DFT results

CdZn5S4Te2 (#146) by vdW-DF-cx => volume 23.0 Å³ per atom
GdCl2 (#160) by r²SCAN+rVV10 => volume 26.0 Å³ per atom
ordered VS0.5Se1.5 (#31) by r²SCAN+rVV10 => volume 20.1 Å³ per atom
GaAl3N2Sb2 (#156) by optB88-vdW => volume 18.8 Å³ per atom
TaMoCo4Al2 (P4/mmm), -0.75% biaxial strain in the (001) plane by MACE-MPA-0 (machine-learned potential) => volume 12.8 Å³ per atom
RaCaBr4 (C2/m) by r²SCAN => volume 35.6 Å³ per atom
ordered In0.375Ga0.625Sb (#160) by r²SCAN => volume 31.2 Å³ per atom
CaPdAu2 (#166) by r²SCAN => volume 19.9 Å³ per atom
Ti2Ni9Ru (#123) by r²SCAN => volume 11.5 Å³ per atom
MoCu2Au2 (#164) by r²SCAN => volume 15.1 Å³ per atom
Nb3W3Ga2 (#155), under biaxial strain of +0.5% in the (11-20) plane by r²SCAN => volume 16.3 Å³ per atom
ordered Ta0.5Nb0.5As2 (#8), uniaxial strain ε = -1.5% along [001] by GAM => volume 17.7 Å³ per atom
ordered BeTe0.5S0.5 (#122) by HSE => volume 17.9 Å³ per atom
VPd4Pt (#10) by r²SCAN => volume 14.8 Å³ per atom
In3Ga4AlP8 (#6) by r²SCAN => volume 22.2 Å³ per atom
Nb2CSb MAX phase (P63/mmc) by DFT-LDA => volume 15.5 Å³ per atom
Pd5ZnP (#123) by GGA-PBEsol => volume 14.4 Å³ per atom
NbW2 (#164) by r²SCAN => volume 16.4 Å³ per atom
ordered Ta2Si0.25Ge0.75 (#89) by GGA-PBEsol => volume 16.3 Å³ per atom
InCr5S8 (C2/m) by GGA-PBEsol => volume 17.5 Å³ per atom
ScIrPdIn (#216) by r²SCAN => volume 17.0 Å³ per atom
Mn4Fe2AlPb (#139) by r²SCAN (remark: doubtful) => volume 15.1 Å³ per atom
Np2PuO6 (#71) by r²SCAN+U => volume 13.3 Å³ per atom
SnVO2 (R-3m) by r²SCAN => volume 13.5 Å³ per atom
Li3YAs2 (#12) by r²SCAN => volume 17.5 Å³ per atom
LiNbFe2P2 (#51) by GGA-PBEsol => volume 12.5 Å³ per atom
MgAlCrS4 (#74) by r²SCAN => volume 18.8 Å³ per atom
RhCo2Al4 (#166) by r²SCAN => volume 13.3 Å³ per atom
Ca4Sn3As5 (Cm) by GGA-PBEsol => volume 23.7 Å³ per atom
C8H12O6P2 (#14) by r²SCAN+rVV10 => volume 9.3 Å³ per atom
ordered Ga0.5Al0.5N (#166), 12 GPa by r²SCAN => volume 8.5 Å³ per atom
TaAl (#194) by r²SCAN => volume 17.0 Å³ per atom